Simulation summary

HSE run on LaErS3(001) surface [P2_1/m], top layer La, then S, from the bulk band edges (remark: 4f levels left out) finished: E_vac − E_VBM = 5.04 eV
MS0 run on WCo2 [Fd-3m] finished: volume per atom = 12.1 Å³ per atom
PBE0 run on monoclinic ZrO2 [P21/c], Ca on Zr's site next to Si on Zr's site finished: E_bind (positive = bound) for (Ca(Zr)–Si(Zr))²⁻ formed from Ca(Zr)²⁻ + Si(Zr)⁰ = 0.60 eV
perturbation theory (r2SCAN) run on GaPSe4 [P-42c] finished: electronic contribution to the dielectric constant as entered in AMSET = 5.9
r²SCAN run on ZrSi6 [Pmma] finished: total magnetic moment per atom = 0.00 Bohr magnetons per atom
HSE06+D3(BJ) run on InGaSe2Te [Cm], -2.25% equibiaxial strain in (001), other strain components zero (remark: doubtful: the run may have ended in a false, metastable or unconverged electronic or spin state) finished: calculated Eg^dir = 0.208 eV
r²SCAN run on Ca2Si5N8 [Cc] finished: total magnetic moment per atom = 0.00 Bohr magnetons per atom
r²SCAN run on Li3CrO4Cl [P4/nmm] finished: abs(CQ) for Cl = 2.73 MHz, highest zero-field quadrupole resonance frequency of the Cl nuclei = 1.37 MHz, EFG tensor eigenvalue Vzz for O = 3.83 ×10²¹ V/m², electric field gradient asymmetry η at the oxygen nucleus = 0.37, abs(CQ) for O = 2.37 MHz, highest zero-field quadrupole resonance frequency of the O nuclei = 0.693 MHz
r²SCAN run on Sc3Cu4Si4 [Immm] finished: per-atom electron population of the occupied Sc(3d) states = 2.0, scandium 3d band centre (filled states only, Fermi level at zero) = -2.29 eV, per-atom electron population of the occupied Cu(3d) states = 9.7, copper 3d band centre (filled states only, Fermi level at zero) = -3.84 eV, per-atom electron population of the occupied Si(3p) states = 3.4, silicon 3p band centre (filled states only, Fermi level at zero) = -3.36 eV
r²SCAN run on TiInBi [Fddd] finished: plasma frequency = 2.60 eV, rms Fermi velocity ⟨v_F²⟩^(1/2) = 3.05 ×10⁵ m/s, λ × ρ0 = 24.3 ×10⁻¹⁶ Ω m², minimum plasma frequency = 2.08 eV, ωp,max = 2.90 eV, product of bulk resistivity and mean free path (ρ0λ) along the optimal axis = 19.4 ×10⁻¹⁶ Ω m²
r2SCAN+rVV10 run on TaMo3Se6Te2 [P-6m2] finished: electronic density of states near the Fermi level (within about 0.4 eV) = 0.263 states/eV per atom
r²SCAN run on Ca2Al3Si3O13 [P2_1/m] finished: distance to the convex hull = 68 meV per atom, cohesive energy = 6.26 eV/atom, crystallographic density Dx = 3.34 g/cm³
r2SCAN+rVV10 run on olivine-structured BeAl2O4(100) covered by Sn(100) (remark: this method failed a lab check: a work of adhesion's change between two substrates) finished: work of separation W_sep = 0.870 J/m^2, work of adhesion (lesser of the work of separation and twice the metal surface energy) = 0.870 J/m^2, equilibrium contact angle = 62.3 degrees
r²SCAN run on BaIr3Si2 [P6/mmm] finished: reflectivity for light of wavelength 450 nm = 53 %, reflectivity for light of wavelength 550 nm = 59 %, reflectivity for light of wavelength 633 nm = 61 %, reflectivity for light of wavelength 650 nm = 61 %
r²SCAN run on Na4ScSbO6 [C2] finished: rate of change of the band gap with pressure = 59.0 meV/GPa, calculated volumetric deformation potential of the energy gap = -5.31 eV, calculated volume deformation potential of the minimum direct band gap = -5.06 eV, hydrostatic bulk modulus = 90.0 GPa
r²SCAN run on C15 LuIr2 finished: shear modulus = 101 GPa, Young's modulus E = 265 GPa, Poisson's ratio ν = 0.31, crystallographic density Dx = 17.9 g/cm³, hydrostatic bulk modulus = 226 GPa, elastic anisotropy (universal index) = 0.23
r²SCAN run on KLiV2O6 [C2/c] finished: distance to the convex hull = 19 meV per atom, cohesive energy = 5.41 eV/atom, crystallographic density Dx = 2.65 g/cm³
r2SCAN+rVV10 run on C12H8CdN4O2 [P2_1/c] finished: Bader partial charge averaged over Cd sites = 1.31 e, Bader partial charge averaged over C sites = 0.41 e, Bader partial charge averaged over O sites = -1.24 e, Bader partial charge averaged over N sites = -1.10 e, Bader partial charge averaged over H sites = 0.08 e
r2SCAN+rVV10 with HSE06 band edges run on tetragonal ZnSnP2(110)/tetragonal AlInP2(100) [zincblende (110)] heterojunction (remark: not checked against measurements) finished: VBM of ZnSnP2 relative to AlInP2 = 0.31 eV, CBM of ZnSnP2 relative to AlInP2 = -0.16 eV
r2SCAN+SOC run on Ba2BiV3O11 [P2_1/c] finished: r2SCAN-calculated gap including spin-orbit effects = 3.37 eV
r2SCAN+U run on LaNpO2Cl2 [P4mm] finished: distance to the convex hull = 3 meV per atom, crystallographic density Dx = 6.91 g/cm³
GGA-PBEsol run on Sc2NiGe [P2_1/m] finished: ρ × λ = 47.9 10⁻¹⁶ Ω m², (ρλ)_min (best transport axis) = 26.9 10⁻¹⁶ Ω m², resistivity × electron MFP, worst axis = 123.8 10⁻¹⁶ Ω m², spin polarization of the current (negative for minority spin) = 0.00 %
optPBE-vdW run on LiBeP [P6_3/mmc] finished: me* = 0.31 m_e
r²SCAN run on CsTlV2O6 [C2/c] finished: me* (DOS) = 4.8 m_e, effective DOS Nc (T = 300 K) = 2.7e+20 cm⁻³, splitting between the lowest and second-lowest conduction bands = 0.05 eV, hole mass = 5.2 m_e, hole DOS mass mdh = 7.9 m_e, Nv at 300 K = 5.6e+20 cm⁻³